Simulation summary

CdxMg1−xTe (x = 0.375)–Zn0.125Cd0.125Mg0.75Te heterointerface, (001) orientation, at the in-plane lattice constant of CdTe
functional: HSE06+SOC
electron barrier from the first layer into the second: 0.185 eV
hole barrier from the first layer into the second: 0.054 eV
computed first layer's gap: 2.219 eV
computed second layer's gap: 2.457 eV

Ca4AlSn3(1 0 1) surface (No. 140), 13.3 Å film
functional: DFT (r2SCAN)
surface energy: 0.83 J/m²

gallium mononitride, silicon atom occupying a gallium lattice site next to a scandium atom occupying a gallium lattice site
functional: hybrid DFT (HSE06)
binding energy (positive if they attract) (Sc_Ga(0) + Si_Ga(+1) → Sc_Ga–Si_Ga(+1)): 0.09 eV

ScV2Ga4 (No. 139)
functional: r2SCAN+SOC
orbital moments (spins along c, V): -0.022 μB
orbital moments (spins along a, V): -0.020 μB

Rb2NaHoF6 (I4/m), holes
functional: hybrid DFT (HSE06)
remark: The holes are so heavy that they may hop rather than move in bands, which the calculation assumes
Seebeck coefficient at 900 K (doping 1e+18 per cm³): 924 μV/K
Seebeck coefficient at 900 K (doping 1e+19 per cm³): 726 μV/K
Seebeck coefficient at 900 K (doping 1e+20 per cm³): 528 μV/K
Seebeck coefficient at 900 K (doping 1e+21 per cm³): 329 μV/K

SrYMg4Pt2 (No. 38)
functional: HSE03
volume: 23.2 Å³ per atom

RhPdZn2 (No. 123)
functional: DFT (r2SCAN)
bulk modulus: 180 GPa

Sr2P6O17 (No. 4), yttrium atom occupying a strontium lattice site, site 2a at 0.19 0 0.38
functional: r2SCAN with HSE06 band edges
transition level above valence band (+1/-1): 4.92 eV
transition level below conduction band (+1/-1): 2.57 eV

MoVN (No. 156)
functional: DFT (LDA)
density of states within about 0.2 eV of the Fermi level: 0.676 states/eV per atom
mean Fermi velocity: 4.785 10⁵ m/s

Ru5Rh (Cm)
functional: DFT (r2SCAN)
remark: metallic, and in good metals electrons carry most of the heat
bulk over shear modulus: 1.73
longitudinal sound speed: 6.85 km/s
transverse sound speed: 3.91 km/s
mean sound speed: 4.35 km/s
Debye temperature: 543 K
minimum lattice thermal conductivity: 1.4 W/(m K)

Pt5Pd3 (P4/mmm), neutral Pd vacancy (site 2 of 2), 32-atom cell
functional: SG4
density of states within about 0.4 eV of the Fermi level: 1.537 states/eV per atom

YZrAl (No. 129)
functional: DFT (PBEsol)
energy of formation: -0.27 eV per atom

LiZrIrSi (No. 216)
functional: MACE-MPA-0+D3(BJ) (machine-learned potential)
bulk modulus: 234 GPa

Bi2MgTe4 (R-3m)
functional: strained cells' levels (r2SCAN, without spin-orbit coupling)
holes' deformation potential: 5.4 eV

Ag2Ga3Al3 (No. 12)
functional: DFT (r2SCAN)
reflectance (450 nm): 83 %
reflectance (550 nm): 81 %
reflectance (633 nm): 82 %
reflectance (650 nm): 82 %

Mg2ZnP2 (No. 156), lithium atom occupying a magnesium lattice site, site 1a at 0 0 0
functional: r2SCAN with HSE06 band edges
transition level above valence band (0/-1): 0.01 eV
transition level below conduction band (0/-1): 1.64 eV